Computed values

## CsIClF (Cm)
r²SCAN results
cell volume V (Z = 2): 269.2 Å³
volume per atom: 33.65 Å³